Calculated properties

* (10-1)-oriented monoclinic MoO33Ta12 surface (space group C2), top layer O, then half a layer of Ta, half a layer of O, O (out of 3 O), half a layer of Ta, 2 O (out of 3 O), half a layer of O, half a layer of Ta and O, from the bulk band edges: HSE06 surface ionization energy 6.67 eV
* tetragonal FePd2Pt5 (space group I4/mmm): r2SCAN J_s 0.58 T, spin polarization at the Fermi level 8 %
* monoclinic BiHfO6ScSr (space group Pc): r2SCAN shear modulus of elasticity 75 GPa, Young's modulus 183 GPa
* monoclinic F8OPSb (space group P2_1/c): r²SCAN+rVV10 EFG V_zz (Sb) 12.1 ×10²¹ V/m², quadrupole asymmetry parameter for antimony 0.24, Sb quadrupolar coupling magnitude 158 MHz, Sb NQR frequency ν_NQR (highest line) 47.0 MHz, EFG V_zz (P) -4.79 ×10²¹ V/m², quadrupole asymmetry parameter for phosphorus 0.04
* Ta5Mo3 (space group Im-3m): MACE-MPA-0 (machine-learned potential) E_f -0.12 eV/atom
* Cu2ZnSiSe4 (space group I-4), electrons: HSE06 + spin-orbit coupling Seebeck coefficient α for a doping density of 1e+18/cm³ at 600 K -348 μV K⁻¹, Seebeck coefficient α for a doping density of 1e+19/cm³ at 600 K -168 μV K⁻¹, Seebeck coefficient α for a doping density of 1e+20/cm³ at 600 K -79 μV K⁻¹
* BaSrBiAt (space group R3m), (11-20) surface, 10.0 Å film: rMS-RPBEl CBM depth below vacuum 2.29 eV
* diamond cubic Si (space group Fd-3m), substitutional Zn, optimal growth conditions for forming the defect: r²SCAN with HSE06 band edges (remark: further charges may be stable) defect formation enthalpy with the Fermi energy at midgap 2.13 eV
* cubic NbN (100) contact to Cs2ZrCl6 (100): r²SCAN+rVV10 with HSE06 band edges (remark: this method failed a lab check: a barrier's change between two metals on one substrate) n-SBH 0.489 eV, p-SBH 4.43 eV
* Rb3NaBe2F8 (space group P-3m1), holes: r²SCAN + spin-orbit coupling (remark: The holes are so heavy that they may hop rather than move in bands, which the calculation assumes) peak τ-scaled power factor σS²/τ at room temperature 7.1 ×10¹⁰ W/(m K² s), peak τ-scaled power factor σS²/τ at 600 K 6.8 ×10¹⁰ W/(m K² s), peak τ-scaled power factor σS²/τ at 900 K 6.4 ×10¹⁰ W/(m K² s)
* tetragonal I4InLiNa2 (space group I4/mmm): HSE06 softest optical mode frequency at q = 0 (negative if unstable) -118.4 cm^-1
* SrPtGe (space group P213), electrons: r²SCAN + spin-orbit coupling (remark: The undoped crystal's own electrons and holes change the coefficient by 10 μV/K or more up to 10²¹ per cm³ at 300 K, up to 10²¹ at 600 K and up to 10²¹ at 900 K, and the second set's often at heavier doping and lower temperature too. Those values, of which some even have their sign reversed, hang on the overlap, and on giving electrons and holes the same relaxation time. HSE06 gives these bands no gap) Seebeck coefficient α for a doping density of 1e+18/cm³ at 600 K 14 μV K⁻¹, Seebeck coefficient α for a doping density of 1e+19/cm³ at 600 K 14 μV K⁻¹, Seebeck coefficient α for a doping density of 1e+20/cm³ at 600 K 14 μV K⁻¹, Seebeck coefficient α for a doping density of 1e+21/cm³ at 600 K 13 μV K⁻¹
* I-42d AgAlTe2(110) on P63/mmc MoSe2(0001): r²SCAN+rVV10 W_sep 0.209 J/m², shortest distance across the interface 3.48 Å, interfacial dipole shift -0.0854 eV
* monoclinic ClGa (space group C2/m), strained +2.4% in shear between [100] and [010]: rVV10 (remark: doubtful: it relaxed to a cell whose proportions differ from the given one's by over 8%) softest optical mode frequency at q = 0 (negative if unstable) 50.51 cm^-1
* tetragonal Au2BaBiSn (space group I-4m2): r²SCAN+rVV10 minimum Au–Au interatomic distance 2.70 Å, shortest Au–Bi bond length 2.90 Å, shortest Au–Sn bond length 2.90 Å, shortest Ba–Au bond length 3.63 Å
* monoclinic O2V (space group C2/c): r²SCAN+U theoretical density 4.57 g/cm³, formation energy ΔE_cp relative to the most competing phases 90 meV/atom [experiment: O2V (P21/c): density 4.65 g/cm³]
* rhombohedral In4P4SZn (space group R3m), positive charge carriers (holes): HSE06 + spin-orbit coupling Seebeck coefficient α for a doping density of 1e+18/cm³ at room temperature 449 μV K⁻¹, Seebeck coefficient α for a doping density of 1e+19/cm³ at room temperature 259 μV K⁻¹, Seebeck coefficient α for a doping density of 1e+20/cm³ at room temperature 121 μV K⁻¹
* NbVO4 (space group C2/c): r²SCAN+U 4d-projected electron count per Nb site in the occupied bands 2.5, centroid of the occupied Nb 4d PDOS (E_VBM = 0) -5.87 eV, 3d-projected electron count per V site in the occupied bands 3.1, centroid of the occupied V 3d PDOS (E_VBM = 0) -2.61 eV, 2p-projected electron count per O site in the occupied bands 4.9, centroid of the occupied O 2p PDOS (E_VBM = 0) -4.65 eV
* rhombohedral CFeO6SeTl (space group R3): r²SCAN+U+rVV10 E_f -1.27 eV/atom
* monoclinic AgMo (space group P2_1/m): EAM (force field) (remark: doubtful) softest optical mode frequency at q = 0 (negative if unstable) 74.39 cm^-1
* monoclinic LaS6Y3 (space group P2_1/m), at 600 kelvin: r2SCAN lattice thermal conductivity κ_L 1.8 W/m·K, isotopically pure κ_ph 1.8 W/m·K, κ_L at 100 nm grain size 1.5 W/m·K, lattice thermal diffusivity α_L 1.1 mm²/s, constant-volume heat capacity 1.68 MJ/(m³ K), heat-capacity-weighted anharmonic phonon linewidth as a percentage of frequency 3.4
* tetragonal NaO4OsRb (space group I-4): r²SCAN shifted to the HSE06 gap RI (long-wavelength limit) 1.77, electronic part of the relative permittivity (ε_el) 3.14, real refractive index (589 nm) 1.84, optical birefringence (λ → ∞) 0.235, birefringence Δn at 589 nm 0.270, direct-transition absorption onset at α = 1 × 10⁴ cm⁻¹ 2.75 eV
* InS (space group Immm): r²SCAN+rVV10 hull distance 21 meV/atom, energy of cohesion 3.55 eV/atom, theoretical density 4.70 g/cm³ [experiment: InS (Pnnm): density 5.18 g/cm³]
* cubic CoCuTiZn (space group F-43m): r2SCAN Ti 3d partial density of states at the Fermi level per eV per Ti atom 1.06, Co 3d partial density of states at the Fermi level per eV per Co atom 0.29, Cu 3d partial density of states at the Fermi level per eV per Cu atom 0.16, Zn 3d partial density of states at the Fermi level per eV per Zn atom 0.015
* rhombohedral Li4P2Sr (space group R-3m), at 600 kelvin: r2SCAN percentage ratio of third-order to harmonic forces under classical thermal sampling 27, 4ph percentage of the scattering rate of heat-carrying modes 12, percent of lattice heat conduction due to interband phonon tunneling 17
* InSe/Mo0.5W0.5S2 heterobilayer: r²SCAN+rVV10 with HSE06 band edges (remark: this method failed a lab check: barrier for holes) valence-band offset (Mo0.5W0.5S2 minus InSe) 0.368 eV
* tetragonal CuHfSi2 (space group P4/nmm): r2SCAN shear modulus of elasticity 94 GPa, Young's modulus 231 GPa
* β-PtO2 (space group Pnnm), O vacancy, in equilibrium with the phases into which the crystal would decompose: r²SCAN with HSE06 band edges (remark: further charges may be stable) E_f(q = 0, E_F = E_VBM) 1.93 eV
* tetragonal Ge3PrRh (space group I4mm): HSE06 thermopower S (undoped, T = 300 K) 0 μV K⁻¹, thermopower S (undoped, T = 600 K) 0 μV K⁻¹, thermopower S (undoped, T = 900 K) 0 μV K⁻¹
* amorphous As45Ge20Se35: r²SCAN+rVV10 (remark: a learned potential made the glass; this method failed its lab check; its conductivities tend to be low) Allen–Feldman thermal conductivity κ_AF at T = 100 K 0.152 W/m·K, Allen–Feldman thermal conductivity κ_AF at T = 150 K 0.163 W/m·K, Allen–Feldman thermal conductivity κ_AF at T = 200 K 0.167 W/m·K, Allen–Feldman thermal conductivity κ_AF at T = 250 K 0.169 W/m·K, Allen–Feldman thermal conductivity κ_AF at T = 400 K 0.172 W/m·K, Allen–Feldman thermal conductivity κ_AF at T = 500 K 0.173 W/m·K
* (10-2)-oriented monoclinic CaP7 surface (space group P2_1/c), top layer CaP, then 2 P: r2SCAN surface energy 0.35 J/m²
* YbCoGa5 (space group P4/mmm): r2SCAN shear modulus of elasticity 64.0 GPa, Young's modulus 156 GPa, Poisson's ratio (μ) 0.22, theoretical density 8.33 g/cm³, K 92.5 GPa, universal elastic anisotropy (A_U) 0.08